Simulation summary

orthorhombic zinc germanium dinitride / a photodiode's simulation (drift-diffusion, with HSE06's gap and AMSET on r2SCAN's bands) / photodiode bandwidth: 20.08 GHz / bandwidth-efficiency product: 20.07 GHz / saturation current density: 1585.7 A/cm² / quantum efficiency at 355 nm: 100 %